{"compound": "monoclinic CuMg₂IrO₆", "space_group": "P2₁/c, no. 14", "method": "r2SCAN+U", "formation energy per atom [eV atom⁻¹]": -1.68}
{"compound": "cubic ScCoNiAl", "space_group": "F4̄3m, no. 216", "method": "DFT (r2SCAN)", "formation energy per atom [eV atom⁻¹]": -0.55}
{"compound": "monoclinic Rb₃YU₂Se₆", "space_group": "C2/m, no. 12", "method": "r2SCAN+rVV10", "formation energy per atom [eV atom⁻¹]": -1.75}
{"compound": "trigonal Cs₃PbHg₂Cl₉", "space_group": "P3̄m1, no. 164", "method": "r2SCAN+rVV10", "formation energy per atom [eV atom⁻¹]": -1.61}
{"compound": "tetragonal ZnY₂ScC", "space_group": "P4/mmm, no. 123", "method": "DFT (LDA)", "remark": "doubtful: it includes the strain energy of another functional's geometry", "formation energy per atom [eV atom⁻¹]": -0.32}
{"compound": "orthorhombic SmNiC₂", "space_group": "Amm2, no. 38", "method": "DFT (r2SCAN)", "formation energy per atom [eV atom⁻¹]": -0.41}
{"compound": "trigonal LiTm₂Rh₃", "space_group": "P3̄m1, no. 164", "method": "DFT (r2SCAN)", "formation energy per atom [eV atom⁻¹]": -0.75}
{"compound": "CaIn2Sb", "space_group": "P4/mmm", "method": "r2SCAN+rVV10", "formation energy per atom [eV atom⁻¹]": -0.50}